Simulation summary

PBE+D3(BJ) gives ordered W0.5Mo0.5S2 (space group P-6m2, No. 187) a cell volume of 104.2 Å³ and a number of atoms in the cell of 6.
PET-MAD-S 1.6 (machine-learned potential) gives the La-Rh-Ag compound La2Rh3Ag (space group R-3m, No. 166) a cell volume (hexagonal axes, Z = 3) of 351.7 Å³.
r²SCAN gives the nickel zirconium sulfide NiZr4S8 (space group C2/m, No. 12) a cell volume (Z = 4) of 1111 Å³.
r²SCAN predicts that the Fe-Co-Sn compound FeCo3Sn8 (space group P422, No. 89) (remark: doubtful: a missing or small moment may come from starting with too little spin, or none) has a cell volume of 216.3 Å³ and a number of atoms in the cell of 12.
GGA-PBE gives L10 PtPd (space group P4/mmm, No. 123) a cell volume (2 atoms) of 30.78 Å³.
HSE predicts that the silver telluride Ag2Te (space group Cmcm, No. 63) has a cell volume (12 atoms) of 340.1 Å³.
GGA-PBE predicts that hcp Ti has a cell volume (2 atoms) of 34.69 Å³.
PET-OMat-S (machine-learned potential) gives chalcostibite CuSbS2 a cell volume (16 atoms) of 339.4 Å³ and a volume per atom of 21.22 Å³.
MACE-MPA-0 (machine-learned potential) gives PdCo3GeSi (space group Pmma) a cell volume (Z = 2) of 147.7 Å³.
PET-OMat-S (machine-learned potential) gives ordered PbS0.4Te0.6 (space group C2/m, No. 12) a cell volume of 637.4 Å³ and a number of atoms in the cell of 20.
PET-OMat-S (machine-learned potential) gives the Y-Ga compound YGa2 (space group P6/mmm, No. 191) a cell volume (Z = 1) of 63.41 Å³ and a volume per atom of 21.14 Å³.
r²SCAN predicts that Cs2KInBr2Cl2 (space group P2/m) has a cell volume (Z = 1) of 318.0 Å³.
PET-OMAD-S (machine-learned potential) predicts that zinc blende AlAs has a cell volume of 183.2 Å³ and a number of formula units Z of 4.
SevenNet-l3i5 (machine-learned potential) predicts that Mg2Y3Tl (space group P-3m1) has a cell volume (Z = 1) of 163.8 Å³.
PET-OMat-S (machine-learned potential) predicts that the Mn-Co compound Mn3Co (space group P6_3/mmc, No. 194) has a cell volume (Z = 2) of 84.77 Å³.
GGA-PBEsol gives La36W5SbO72 (space group P-1, No. 2) a cell volume of 1786 Å³ and a number of formula units Z of 1.
r²SCAN+rVV10 gives BaSr(CO3)2 (space group R3m, No. 160) a cell volume (hexagonal axes) of 407.7 Å³ and a number of atoms in the cell of 30.
AM05 gives orthorhombic SrPbO3 (space group Pnma) a cell volume of 296.4 Å³ and a number of atoms in the cell of 20.
GGA-PBEsol predicts that the Ca-Ag compound Ca3Ag8 (space group Im-3m, No. 229) has a cell volume (Z = 4) of 938.4 Å³.
r²SCAN+rVV10 predicts that the cobalt nickel silver antimonide Co3Ni2AgSb6 (space group R-3, No. 148) has a cell volume (hexagonal axes, Z = 3) of 633.8 Å³ and a volume per atom of 17.60 Å³.
r²SCAN+rVV10 predicts that rock salt ScN has a cell volume of 91.21 Å³, a number of formula units Z of 4 and a volume per atom of 11.40 Å³.
optB86b-vdW predicts that the calcium zinc nitride CaZnN (space group P4_2/mmc, No. 131) has a cell volume of 98.00 Å³ and a number of atoms in the cell of 6.
DFT-LDA gives delafossite CuGaO2 a cell volume (hexagonal axes, 12 atoms) of 129.5 Å³.
r²SCAN predicts that the Sc-Pt-Sn compound Sc2PtSn (space group P4/mmm, No. 123) has a cell volume (Z = 1) of 81.45 Å³ and a volume per atom of 20.36 Å³.
PET-OMat-S (machine-learned potential) gives the sodium lithium chromium oxide NaLi2CrO4 (space group I-42m, No. 121) a cell volume of 188.9 Å³ and a number of formula units Z of 2.
GGA-PBE predicts that the zinc telluride ZnTe (space group F-43m, No. 216) has a cell volume of 234.6 Å³ and a number of formula units Z of 4.
HSE gives the Rh-Ir compound RhIr3 (space group Cmmm, No. 65) a cell volume of 110.8 Å³ and a number of formula units Z of 2.
BEEF-vdW gives the Ni-Au-Ag-Pb compound Ni2AuAgPb4 (space group P2/m, No. 10) a cell volume of 190.0 Å³ and a number of formula units Z of 1.
GGA-PBEsol gives the tantalum molybdenum nitride TaMoN2 (space group Imm2, No. 44) a cell volume (8 atoms) of 82.14 Å³.
r²SCAN+rVV10 predicts that the Sc-Zn-Al compound Sc2ZnAl3 (space group P6_3/mmc, No. 194) has a cell volume of 209.7 Å³, a number of formula units Z of 2 and a volume per atom of 17.47 Å³.
MACE-MPA-0 (machine-learned potential) predicts that the Ta-V-Cu-Zn compound TaVCu6Zn4 (space group I4/mmm, No. 139) has a cell volume of 317.8 Å³ and a number of formula units Z of 2.
PBE+D3(BJ) predicts that Ti2SSe3 (space group P3m1, No. 156) has a cell volume of 119.1 Å³ and a number of formula units Z of 1.